{"compound": "AlVO₄", "space_group": "No. 227", "method": "r²SCAN", "total magnetic moment [μB/formula unit]": 0.00}
{"compound": "Ag5Bi3O12", "space_group": "R-3", "method": "r²SCAN", "total magnetic moment per formula unit [μB]": 0.00}
{"compound": "KNaAu2O4", "space_group": "P-1", "method": "r2SCAN+rVV10", "total magnetic moment per formula unit [μB]": 0.00}
{"compound": "SrGeF", "space_group": "No. 166", "method": "r²SCAN", "total magnetic moment [μB/formula unit]": 0.00}